La6RhSn2 (P-62m) / r²SCAN / cell volume V 283.5 Å³ / number of atoms in the cell 9
D019 Ti3In / r²SCAN / cell volume V (Z = 2) 143.8 Å³ / volume per atom 17.98 Å³
Nb2FeB2 (P4/mbm) / r²SCAN / cell volume V (10 atoms) 114.3 Å³
tetragonal Bi2O2Te (#139) / PET-OMAD-S (machine-learned potential) / cell volume V (10 atoms) 198.4 Å³
tetragonal CuO (#131) / HSE06 / cell volume V (Z = 2) 43.53 Å³
cubic CaSiO3 perovskite (Pm-3m) / MACE-MPA-0 (machine-learned potential) / cell volume V 46.76 Å³ / number of formula units Z 1
tetragonal KYZrO4 (#113) / r²SCAN / cell volume V 425.0 Å³ / number of formula units Z 4 / volume per atom 15.18 Å³
Li2BrI (R3m) / PET-OMat-S (machine-learned potential) / cell volume V (hexagonal axes) 352.7 Å³ / number of formula units Z 3
La2O2Se (P63/mmc) / r²SCAN / cell volume V 209.2 Å³ / number of formula units Z 2 / volume per atom 20.92 Å³
tetragonal NiPdZn2As2 (#115) / PET-OMat-S (machine-learned potential) / cell volume V (6 atoms) 99.70 Å³ / volume per atom 16.62 Å³
monoclinic CoIr2Ge4 (#12) / r²SCAN / cell volume V (Z = 2) 212.7 Å³
hexagonal FeSb (#194) / PBE (remark: not the ground state; doubtful) / cell volume V 73.57 Å³ / number of formula units Z 2
orthorhombic NbNiGe (#62) / PBEsol / cell volume V (Z = 4) 167.1 Å³
hexagonal MgV2CN2 (#194) / PBEsol / cell volume V (Z = 2) 108.1 Å³
tetragonal Ga3PSb2 (#119) / rMS-RPBEl / cell volume V (12 atoms) 314.6 Å³
orthorhombic Ti3ZnAl2 (#65) / HSE06 / cell volume V (Z = 2) 189.9 Å³